Simulation summary

Ti4CoGa [P4/mcc]
functional: DFT-r2SCAN
Co quadrupolar coupling magnitude: 24.1 MHz
highest-frequency Co NQR line: 5.17 MHz
main component V_zz of the EFG tensor at Ga: 5.13 ×10²¹ V/m²
η_Q(Ga): 0.00
Ga quadrupolar coupling magnitude: 21.2 MHz
highest-frequency Ga NQR line: 10.6 MHz

ScFe2Ga [No. 51]
functional: DFT-r2SCAN
bare Drude plasma energy: 3.71 eV
lowest principal unscreened plasma frequency: 3.22 eV
lowest plasmon energy ħω_pl: 14.68 eV
−Re(ε)/Im(ε) at a wavelength of 633 nm: 0.08
solar absorptance at zero transmittance: 42 %
VLT (10 nm film): 23 %

CaAgZnSi2 [No. 119]
functional: mBEEF
mean density of states in a window of roughly ±0.2 eV centred on E_F: 0.190 states/eV per atom

RbAuBr4 [No. 14]
functional: r2SCAN+rVV10
second-order elastic constant C46: -2.4 GPa

K3Ag3P2 [R-3m]
functional: r2SCAN+rVV10
splitting of the top two valence bands: 0.00 eV

FeRhAl2 [No. 123]
functional: DFT-r2SCAN
largest local spin moment inside an integration sphere: 2.14 Bohr magnetons

AgP15 [No. 2], (1-10) facet, outermost layer P, subsurface 2 P, 2 P, P and P
functional: r2SCAN+rVV10
Δz of surface P (positive away from the slab center): 0.14 Å

PbCd3Se2Te2 [No. 38]
functional: DFT-r2SCAN
lowest optical-branch frequency at the BZ center (negative for an imaginary mode): 20.48 1/cm
mean electronic dielectric constant ε_∞: 8.351
n_∞ (orientational average): 2.890

AgNiPd2O6 [No. 12]
functional: r2SCAN+U
bulk modulus K: 79 GPa

Fr2RuF6 [No. 164], 99Ru Mössbauer spectroscopy
functional: DFT-r2SCAN
Ru isomer shift δ (vs. Ru metal): -0.33 mm/s
Ru quadrupole interaction eQV_zz: 1.95 mm/s
main component V_zz of the EFG tensor at Ru: 25.1 ×10²¹ V/m²
η_Q(Ru): 0.09

Cs2KEuF6 [Fm-3m]
functional: DFT-HSE06
calculated band-gap energy: 5.3 eV

HfTaNiSi3 [No. 38]
functional: HSE12s
lowest optical-branch frequency at the BZ center (negative for an imaginary mode): 119.7 1/cm

NbPtNi4 [No. 216]
functional: DFT-HSE06
mean density of states in a window of roughly ±0.2 eV centred on E_F: 0.486 states/eV per atom
VRH shear modulus G: 111.0 GPa
Hill Young's modulus E_H: 290.0 GPa
c11: 388.3 GPa
c12: 180.8 GPa
c44: 116.1 GPa

YPtP [No. 194]
functional: DFT-r2SCAN
number of 4d electrons per yttrium atom in filled states: 2.0
occupied Y 4d band centre relative to E_F: -3.34 eV
number of 5d electrons per platinum atom in filled states: 8.9
occupied Pt 5d band centre relative to E_F: -4.20 eV
number of 3p electrons per phosphorus atom in filled states: 3.8
occupied P 3p band centre relative to E_F: -4.35 eV

L21 NbRu2Al, +1.5% biaxial strain in the (001) plane, other dimensions held
functional: DFT-HSE06
remark: doubtful
calculated min. direct gap: 0.602 eV

ordered AgAlSe1.5Te0.5 [No. 5]
functional: DFT-r2SCAN
formation energy per atom: -0.7 eV atom⁻¹